Calculated properties

B1 zirconium(IV) carbide
functional: CHGNet 0.3.0 (machine-learned potential)
volume of the unit cell (8 atoms): 105.2 Å³

HfAu [P4/nmm, no. 129]
functional: DFT (PBEsol)
volume of the unit cell: 75.36 Å³
number of formula units Z: 2
volume per atom: 18.84 Å³

BiSbTe3 [Cm]
functional: PBE+D3(BJ)
volume of the unit cell (Z = 4): 634.7 Å³
volume per atom: 31.74 Å³

KTi₂PbO₆ [C2/c, no. 15]
functional: DFT (PBEsol)
volume of the unit cell: 629.7 Å³
number of atoms in the cell: 40
volume per atom: 15.74 Å³

Ti₂InZn [P4/mmm, no. 123]
functional: rVV10
volume of the unit cell (Z = 1): 70.14 Å³
volume per atom: 17.54 Å³

InBPSb [P3m1, no. 156]
functional: PET-MAD-S 1.6 (machine-learned potential)
volume of the unit cell: 86.93 Å³
number of formula units Z: 1

ScZrNi2Sb2 [I-42d]
functional: DFT (r2SCAN)
volume of the unit cell: 452.6 Å³
number of atoms in the cell: 24

Sn4ZrSe10 [P-3m1]
functional: PBE+D3(BJ)
volume of the unit cell (Z = 1): 380.7 Å³
volume per atom: 25.38 Å³

MnPd₂Au₅ [Pbam, no. 55]
functional: DFT (r2SCAN)
volume of the unit cell: 264.8 Å³
number of formula units Z: 2
volume per atom: 16.55 Å³

Ti₂Ni₂AlBi [I4̄2d, no. 122]
functional: DFT (PBEsol)
volume of the unit cell: 398.1 Å³
number of formula units Z: 4
volume per atom: 16.59 Å³

Hg₂Ag₃ [C2/m, no. 12]
functional: hybrid DFT (HSE06)
volume of the unit cell (10 atoms): 193.4 Å³

Ir₂Pb₃ [P3̄m1, no. 164]
functional: hybrid DFT (HSE06)
remark: doubtful: it relaxed to a cell whose proportions differ from the given one's by over 8%
volume of the unit cell: 109.3 Å³
number of formula units Z: 1
volume per atom: 21.86 Å³

C₂H₆Cl₅TaS [Cmc2₁, no. 36]
functional: SevenNet-0+D3(BJ) (machine-learned potential)
volume of the unit cell (60 atoms): 1036 Å³

CuAgAl2Se4 [I-4]
functional: PET-MAD-S 1.6+D3(BJ) (machine-learned potential)
volume of the unit cell (Z = 2): 362.6 Å³
volume per atom: 22.66 Å³

hcp wolfram
functional: LAK
volume of the unit cell (2 atoms): 33.21 Å³

NaCuF₅ [P2₁, no. 4]
functional: DFT (r2SCAN)
volume of the unit cell (14 atoms): 167.6 Å³

LaLuSe3 [Pnma]
functional: hybrid DFT (HSE06)
volume of the unit cell: 551.9 Å³
number of atoms in the cell: 20

SrCa3TeS3 [Amm2]
functional: DFT (PBEsol)
volume of the unit cell: 410.3 Å³
number of formula units Z: 2
volume per atom: 25.64 Å³

NbSi₇C₈ [P3m1, no. 156]
functional: SevenNet-0 (machine-learned potential)
volume of the unit cell (16 atoms): 174.8 Å³

BiSbSeTe₂ [R3m, no. 160]
functional: rev-vdW-DF2
volume of the unit cell (hexagonal axes): 476.7 Å³
number of atoms in the cell: 15
volume per atom: 31.78 Å³

potassium triiodide [I4/mmm, no. 139]
functional: DFT (PBEsol)
volume of the unit cell (8 atoms): 324.3 Å³

Ti₆TaMoGe₄ [C2/m, no. 12]
functional: PET-OMat-S (machine-learned potential)
volume of the unit cell: 383.9 Å³
number of formula units Z: 2

Li₂Ga₂O₃Te [C2, no. 5]
functional: vdW-DF3-opt2
volume of the unit cell (Z = 2): 275.9 Å³

Ba₂Ru₃O₉ [I23, no. 197]
functional: DFT (r2SCAN)
volume of the unit cell (56 atoms): 831.6 Å³